Within r²SCAN, HoCo2Ge2 (I4/mmm) is found to have an elastic constant (C11) of 212 GPa, an elastic constant (C12) of 62.8 GPa, an elastic constant (C13) of 94.0 GPa, an elastic constant (C33) of 216 GPa, an elastic constant (C44) of 80.8 GPa and an elastic constant (C66) of 79.4 GPa.
Within r²SCAN, Sr5Al6 (P-6m2) is found to have an elastic constant (C11) of 70.1 GPa, an elastic constant (C12) of 18.6 GPa, an elastic constant (C13) of 19.7 GPa, an elastic constant (C33) of 72.8 GPa and an elastic constant (C44) of 17.5 GPa.
Within r²SCAN+rVV10, PdRe2O8 (P-3) is found to have an elastic constant (C11) of 36.2 GPa, an elastic constant (C12) of 2.1 GPa, an elastic constant (C13) of 19.6 GPa, an elastic constant (C33) of 40.5 GPa, an elastic constant (C44) of 15.9 GPa and an elastic constant (C14) of -6.6 GPa.
Within r²SCAN, In2Ni4La3 (C2/m) is found to have an elastic constant (C11) of 88.7 GPa, an elastic constant (C12) of 65.3 GPa, an elastic constant (C13) of 62.1 GPa, an elastic constant (C22) of 115 GPa, an elastic constant (C23) of 74.0 GPa and an elastic constant (C33) of 101 GPa.
In2CuGeO6 (P1) was studied in r²SCAN, where its elastic constant (C24) equals 24.5 GPa, its elastic constant (C25) equals -2.8 GPa, its elastic constant (C26) equals 1.1 GPa, its elastic constant (C34) equals 14.4 GPa, its elastic constant (C35) equals -9.7 GPa and its elastic constant (C36) equals 4.7 GPa.
Within r²SCAN, RuCaF5 (P21/c) is found to have an elastic constant (C11) of 58.9 GPa, an elastic constant (C12) of 58.9 GPa, an elastic constant (C13) of 32.5 GPa, an elastic constant (C22) of 108 GPa, an elastic constant (C23) of 35.6 GPa and an elastic constant (C33) of 89.5 GPa.
In3Fe2La3 (C2/m) was studied in r²SCAN, where its elastic constant (C44) equals 35.4 GPa, its elastic constant (C55) equals 10.6 GPa, its elastic constant (C66) equals 44.8 GPa, its elastic constant (C15) equals 6.1 GPa, its elastic constant (C25) equals -1.2 GPa and its elastic constant (C35) equals -4.7 GPa.
Within r²SCAN, TmCuGe (P63/mmc) is found to have an elastic constant (C11) of 222 GPa, an elastic constant (C12) of 71.2 GPa, an elastic constant (C13) of 62.8 GPa, an elastic constant (C33) of 119 GPa and an elastic constant (C44) of 63.6 GPa.
Within r²SCAN+rVV10, InSbS (Cm) is found to have an elastic constant (C46) of 7.4 GPa.
C13H10Br2FNO (P-1) was studied in r²SCAN+rVV10, where its elastic constant (C24) equals -0.7 GPa, its elastic constant (C25) equals -0.3 GPa, its elastic constant (C26) equals 1.0 GPa, its elastic constant (C34) equals 0.0 GPa, its elastic constant (C35) equals 0.9 GPa and its elastic constant (C36) equals -0.4 GPa.
KHC2O4 (P21/c) was studied in r²SCAN+rVV10, where its elastic constant (C44) equals 13.3 GPa, its elastic constant (C55) equals 31.1 GPa, its elastic constant (C66) equals 14.3 GPa, its elastic constant (C15) equals 22.2 GPa, its elastic constant (C25) equals 3.2 GPa and its elastic constant (C35) equals 25.2 GPa.
Pt3Rh7 (C2/m) was studied in r²SCAN, where its elastic constant (C11) equals 474 GPa, its elastic constant (C12) equals 208 GPa, its elastic constant (C13) equals 158 GPa, its elastic constant (C22) equals 426 GPa, its elastic constant (C23) equals 210 GPa and its elastic constant (C33) equals 473 GPa.
ZnMgS2 (P3m1) was studied in r²SCAN, where its elastic constant (C11) equals 104 GPa, its elastic constant (C12) equals 52.5 GPa, its elastic constant (C13) equals 44.0 GPa, its elastic constant (C33) equals 119 GPa, its elastic constant (C44) equals 21.3 GPa and its elastic constant (C14) equals -0.6 GPa.
NiGeAs (Pmn21) was studied in r²SCAN, where its elastic constant (C11) equals 156 GPa, its elastic constant (C12) equals 111 GPa, its elastic constant (C13) equals 46.1 GPa, its elastic constant (C22) equals 236 GPa, its elastic constant (C23) equals 68.2 GPa and its elastic constant (C33) equals 287 GPa.
Within r²SCAN+rVV10 and r²SCAN, HgAg2GeTeS3 (Cm) is found to have an elastic constant (C44) of 20.2 GPa, an elastic constant (C55) of 17.0 GPa, an elastic constant (C66) of 8.0 GPa, an elastic constant (C15) of 0.5 GPa, an elastic constant (C25) of 2.3 GPa and an elastic constant (C35) of 0.7 GPa.
Within r²SCAN, PtMg2Ba (Cmcm) is found to have an elastic constant (C11) of 73.0 GPa, an elastic constant (C12) of 24.2 GPa, an elastic constant (C13) of 35.6 GPa, an elastic constant (C22) of 51.0 GPa, an elastic constant (C23) of 20.6 GPa and an elastic constant (C33) of 66.3 GPa.